| Compound | Symmetry | Functional | Remark | Result |
|---|---|---|---|---|
| monoclinic HgZn5Te6 (mercury zinc telluride) | Cm | GGA-PBEsol | - | unit-cell volume 694.4 Å³; number of formula units Z 2 |
| cubic intermetallic TaIrNi4 | F-43m | SevenNet-l3i5 (machine-learned potential) | - | volume of the unit cell (24 atoms) 293.1 Å³; volume per atom 12.21 Å³ |
| cubic intermetallic Ti6Pd16Al7 | Fm-3m | DFT-LDA | - | unit cell volume 1691 Å³; number of atoms in the cell 116; volume per atom 14.58 Å³ |
| Cd2SnGeAs4 | I-4 | WC | - | cell volume V (16 atoms) 431.8 Å³ |
| B1 calcium sulfide | - | r²SCAN | - | cell volume (8 atoms) 185.3 Å³; volume per atom 23.17 Å³ |
| tetragonal intermetallic Sc6CoNi3Zn2 | I4mm | r2SCAN+rVV10 | - | unit cell volume 389.2 Å³; number of atoms in the cell 24 |
| Ni3Pb2Se2 shandite | - | r²SCAN | - | unit cell volume (hexagonal axes, 21 atoms) 396.9 Å³ |
| rhombohedral YInSe3 (yttrium indium selenide) | R3m | rVV10 | - | cell volume (hexagonal axes) 442.4 Å³; number of formula units Z 3; volume per atom 29.49 Å³ |
| tetragonal RbNbF6 (rubidium hexafluoroniobate) | P42/mcm | r²SCAN | - | volume of the conventional unit cell (Z = 2) 295.2 Å³ |
| tetragonal intermetallic TiIr4Al5 | P4/mmm | GGA-PBEsol | - | volume of the conventional unit cell 138.9 Å³; number of formula units Z 1 |
| hexagonal AlBN2 | P-6m2 | rev-vdW-DF2 | - | cell volume 53.07 Å³; number of atoms in the cell 4 |
| orthorhombic Ba2ThSb2O | Immm | r2SCAN+rVV10 | - | unit cell volume 402.6 Å³; number of formula units Z 2 |
| monoclinic intermetallic Ag2Au3In2 | C2/m | r²SCAN | - | unit cell volume (14 atoms) 261.4 Å³ |
| monoclinic Na4WO5 (sodium tungsten oxide) | C2/c | r²SCAN | - | volume of the unit cell (40 atoms) 472.0 Å³; volume per atom 11.80 Å³ |
| orthorhombic HgAs2 (mercury arsenide) | Pna21 | AM05 | - | unit-cell volume 328.6 Å³; number of atoms in the cell 12 |
| tetragonal CaSi2 (calcium disilicide) | I4/mmm | PET-MAD-S 1.6 (machine-learned potential) | - | unit cell volume (6 atoms) 120.3 Å³ |
| hexagonal ZnSiN2 (zinc silicon nitride) | P-6m2 | r2SCAN+D3(BJ) | - | unit cell volume 39.51 Å³; number of atoms in the cell 4 |
| Ga4AlBAs6 | P3m1 | SCAN | - | unit-cell volume (12 atoms) 255.9 Å³; volume per atom 21.32 Å³ |
| triclinic LaSc2Ge3 (lanthanum scandium germanide) | P-1 | r²SCAN | - | cell volume V (24 atoms) 526.8 Å³ |
| tetragonal CsAuS2 (cesium gold sulfide) | P4/mbm | PET-MAD-S 1.6 (machine-learned potential) | - | volume of the conventional unit cell (8 atoms) 236.0 Å³; volume per atom 29.50 Å³ |
| tetragonal perovskite strontium zirconate | - | MACE-MPA-0 (machine-learned potential) | - | unit cell volume 288.4 Å³; number of atoms in the cell 20; volume per atom 14.42 Å³ |
| rhombohedral Li2SbVO6 | R-3 | r2SCAN+rVV10 | - | unit-cell volume (hexagonal axes, Z = 3) 289.7 Å³ |
| trigonal Pb19Ti6RuO14I36 | P3 | r²SCAN | - | cell volume (Z = 1) 2757 Å³; volume per atom 36.28 Å³ |
| tetragonal Ba2PbSnF8 (barium lead tin fluoride) | P4mm | PET-MAD-S 1.6+D3(BJ) (machine-learned potential) | - | volume of the unit cell 206.0 Å³; number of formula units Z 1 |
| monoclinic SbVO4 | P21/c | GGA-PBEsol | not the ground state | conventional cell volume (12 atoms) 132.3 Å³; volume per atom 11.02 Å³ |
| AgBC4N4 | P-43m | r2SCAN+D3(BJ) | - | conventional cell volume (Z = 1) 187.1 Å³; volume per atom 18.71 Å³ |
| orthorhombic Cu2GeTe3 (copper germanium telluride) | Imm2 | GGA-PBEsol | - | volume of the unit cell (Z = 2) 314.1 Å³ |
| monoclinic ordered PdNiSi0.5Ge1.5 | Pm | MACE-MPA-0 (machine-learned potential) | - | cell volume (8 atoms) 117.0 Å³ |
| monoclinic SrCa3Au4P4 (strontium calcium gold phosphide) | C2/m | PET-OMat-S (machine-learned potential) | - | unit cell volume 523.3 Å³; number of formula units Z 2; volume per atom 21.80 Å³ |
| rhombohedral CsKYInCl6 | R3 | GGA-PBEsol | - | volume of the unit cell (hexagonal axes, 30 atoms) 994.2 Å³; volume per atom 33.14 Å³ |
| tetragonal intermetallic Y2ZnAl | P4/mmm | r²SCAN | - | volume of the conventional unit cell (Z = 1) 91.86 Å³ |
| orthorhombic Co2PdNi3As3 (cobalt palladium nickel arsenide) | Amm2 | TM | - | cell volume (18 atoms) 220.4 Å³; volume per atom 12.24 Å³ |